Simulation summary

[time-dependent LDA] lanthanum pentaphosphide in P21/m: main EELS peak energy (TDDFT) = 17.8 eV
[time-dependent LDA] BPt2 in Pnnm: main EELS peak energy (TDDFT) = 30.5 eV